| compound | space group | case | functional | E_cleav [meV Å⁻²] | isotropic surface stress f (tensile positive) [N/m] |
|---|---|---|---|---|---|
| Bi2ZnF12 | P-1 | (001) surface, ending in F over F and F | r2SCAN+rVV10 | 21.3 | 0.1 |
| C2H2AgClN2S2 (001) | P2_12_12_1 | H-terminated, with N beneath | r2SCAN+rVV10 | 20.5 | 0.2 |